Simulation summary

Crystal	Symmetry	System	Functional	Remark	Result
t-ZrO2	-	point defect Ni_i	the study of a defect (r²SCAN, against HSE06's band edges)	-	formation energy of the defect with the Fermi level at mid-gap, under growth conditions that favour it 2.20 eV; ΔEf of the interstitial (EF at mid-gap, μ of the pure element) 2.20 eV
KBa3US6	R-3c	-	r²SCAN+rVV10	-	energy above the ground-state hull 0.0 meV/atom; crystal binding energy relative to isolated atoms 5.08 eV atom⁻¹; volumetric mass density 4.60 g/cc; formation energy per atom including spin-orbit coupling -2.172 eV atom⁻¹
SrB2S4	P21/c	interstitial H	r²SCAN with HSE06 band edges	-	(+/-) transition level above the valence band 1.45 eV; (+/-) transition level below the conduction band 2.38 eV
petedunnite (CaZnSi2O6)	-	point defect Fe_Si, 1/8 substitution	RS-DDH	-	calculated energy gap between occupied and unoccupied states 3.479 eV; total magnetization of the cell 4 μB; maximum site-projected spin moment 3.234 μB
orthorhombic Cr3C2(101)/tetragonal GeO2(110) stack	-	-	r²SCAN+rVV10	-	shortest interfacial contact distance 1.94 Å; interface dipole Δ -0.95 eV
Hf2GeAsS4	P-3m1	-	r2SCAN	-	ion-clamped dielectric constant (r²SCAN) 6.84
Sc3MgRu2	P4/mmm	-	r2SCAN	-	ε2^inter(3 eV) 12; ε2^inter(5 eV) 9.0
aramayoite (Ag3BiSb2S6)	-	-	r2SCAN	-	electric field gradient Vzz at Bi -14.0 ×10²¹ V/m²; EFG asymmetry parameter η at the Bi site 0.52; Bi NQCC (absolute value) 143 MHz; highest Bi NQR frequency 23.2 MHz
BaYF5	P4/mmm	-	r²SCAN with spin–orbit coupling	-	SOC-induced split-off energy of the valence band 0.15 eV; hole-band spin splitting 0.00 meV; valence-band linear Rashba/Dresselhaus spin-splitting coefficient 0.00 eV Å; conduction-band spin splitting 0.00 meV; conduction-band spin-splitting coefficient α 0.00 eV Å
HfZr5C	Cm	-	AM05	doubtful: it includes the strain energy of another functional's geometry	formation energy referenced to the P-31m phases of Hf6C and Zr6C 0.620 meV/atom
HgS	P42/mnm	-	r²SCAN+rVV10	-	spectral reflectance R(λ) at 450 nm 27 %; spectral reflectance R(λ) at 550 nm 25 %; spectral reflectance R(λ) at 633 nm 24 %; spectral reflectance R(λ) at 650 nm 24 %
tetragonal NbO2(101) on top of tetragonal Ca4As2O(001)	-	-	r²SCAN+rVV10 with HSE06 band edges	-	band offset VBM(NbO2) − VBM(Ca4As2O) -0.618 eV; band offset CBM(NbO2) − CBM(Ca4As2O) -0.961 eV
Pd4Cu5	Immm	-	r2SCAN	-	L* value 82; redness (a*) 2; CIELAB b* (+ yellow, − blue) 5; C* (CIELAB color) 5
Y2MgRh4Ge3	P-4m2	-	r2SCAN	-	4p-projected electron count per Ge site in the occupied bands 2.9; Ge 4p-band center vs. EF (occupied states) -3.68 eV
Cr6BC3	Amm2	-	r2SCAN	-	bulk modulus B0 213 GPa
FeAu2InO6	C2/c	-	r2SCAN	-	avg. spin mag. moment per Fe (own + induced) 4.85 μB
Ti2V	Cmmm	-	r2SCAN	-	shear modulus 39.0 GPa; modulus of elasticity 104 GPa; Poisson ratio (ν) 0.34; volumetric mass density 4.90 g/cc; bulk modulus −V(∂P/∂V) 106 GPa; elastic anisotropy (universal index) 0.44
C20H42S2	P-1	-	r²SCAN+rVV10	-	effective mass of holes at 15° to the b-axis 3.2 m_0; mh* (15° from a*) 4.7 m_0
(1 1 2) ZnSO4 surface	Cmcm	outermost layer O, subsurface O and O, from the bulk band edges	r2SCAN	-	CBM depth below vacuum 3.68 eV
Mg2OS	Pmmn	temperature: 600 K	r2SCAN	-	median mean free path of heat-carrying phonons 3.9 nm; median group speed of heat-conducting phonon modes 3.8 km s⁻¹; thermal-conductivity-weighted median phonon lifetime 1.1 ps
Na3NbF7	Cm	-	r2SCAN	-	energy above the ground-state hull 8 meV/atom; crystal binding energy relative to isolated atoms 4.60 eV atom⁻¹; volumetric mass density 3.30 g/cc
SiC(10−10) (4H structure) covered by TiN(001)	-	-	r²SCAN+rVV10	this method failed its lab check	W_sep 2.09 J/m2; Wad (capped at 2γ_metal) 2.09 J/m2; wetting angle 80 °
Ba2RuAgN	P4/mmm	-	r²SCAN+rVV10	-	ε′(633 nm) -3.8; imaginary part of the dielectric function at 633 nm 12
YAgTe2	P-421m	point defect Ag_i	DD-RSH-CAM	-	(+/0) donor level above the valence band 1.49 eV; (+/0) donor level below the conduction band 0.02 eV